| formula | symmetry | functional | electronic heat capacity coefficient γ [mJ/(mol K²)] |
|---|---|---|---|
| Sc3CoPt2 | P4/mmm | PBEsol+DMFT | 14.532 |